Simulation summary

ordered Ba0.5Sr1.5Ge in Pmc2_1, at a temperature of 600 K by r2SCAN meta-GGA → cubic anharmonic force as a percentage of the harmonic force at classical thermal displacements 26, Γ_4ph as a percentage of Γ_total for heat-carrying phonons 21, percent of lattice heat conduction due to interband phonon tunneling 43
LiScSeS in R3m by HSE06 hybrid DFT → computed direct gap Eg^dir 3.16 eV, computed SOC-corrected band gap 1.99 eV, computed lowest direct bandgap including spin-orbit interaction 3.04 eV
BiMn3O8 in P4_332 by r2SCAN meta-GGA → Curie temp. 412 K, mean-field transition temperature TMF 548 K, asymptotic Curie temperature 548 K, spin-wave stiffness 284 meV Å², magnetic exchange stiffness (Aex) 6.0 pJ/m
LaAg12 in I4/mmm by r2SCAN meta-GGA → reflectance at 450 nm 71 %, reflectance at 550 nm 77 %, reflectance at 633 nm 78 %, reflectance at 650 nm 79 %
YRh2GeSi in I4mm by r2SCAN meta-GGA → intraband plasma frequency 4.19 eV, root-mean-square Fermi velocity 4.80 ×10⁵ m/s, product of resistivity and mean free path 15.8 ×10⁻¹⁶ Ω m², min. plasma freq. 3.58 eV, largest intraband plasma frequency 5.19 eV, product of resistivity and electron mean free path along the most favourable axis 11.2 ×10⁻¹⁶ Ω m²
Ag3O in P-31m by r²SCAN with spin–orbit coupling (remark: The undoped crystal's own electrons and holes change the coefficient by 10 μV/K or more up to 10²¹ per cm³ at 300 K, up to 10²¹ at 600 K and up to 10²¹ at 900 K, and the second set's often at heavier doping and lower temperature too. Those values, of which some even have their sign reversed, hang on the overlap, and on giving electrons and holes the same relaxation time. r2SCAN can close a real gap. HSE06 gives these bands no gap) → intrinsic electrical conductivity in the a direction divided by the relaxation time at 300 K 53 ×10¹⁸ per Ω m s, intrinsic electrical conductivity in the a direction divided by the relaxation time at 600 K 56 ×10¹⁸ per Ω m s, intrinsic electrical conductivity in the a direction divided by the relaxation time at 900 K 61 ×10¹⁸ per Ω m s, σc/τ (undoped, 300 K) 87 ×10¹⁸ per Ω m s, σc/τ (undoped, 600 K) 90 ×10¹⁸ per Ω m s, σc/τ (undoped, 900 K) 96 ×10¹⁸ per Ω m s
SrPtPdO6 in P312, (11-20) surface, 5.2 Å film by GGA-PBEsol → VBM depth below vacuum 6.38 eV
K2NbSi6O15 in P-1 by r2SCAN meta-GGA → mean Bader effective charge QB of K 0.90 e, mean Bader effective charge QB of Nb 2.61 e, mean Bader effective charge QB of Si 3.34 e, mean Bader effective charge QB of O -1.63 e
C14H20CoN10O8 in P-1 by r²SCAN+rVV10 → rate of change of the band gap with pressure -31.7 meV/GPa, computed ∂Eg/∂(ln V) 0.83 eV, computed direct-gap volume deformation potential aV 0.74 eV, fractional change in magnetic moment per fractional change in volume -0.02, bulk modulus B 26.2 GPa
Y3Si5 in Fdd2 by r2SCAN meta-GGA → formation energy -0.72 eV per atom
In2V2O7 in I4_1md by r²SCAN+U → V/N 10.9 A^3/atom
KSrSb in F-43m by HSE06 hybrid DFT → computed Eg^dir 2.161 eV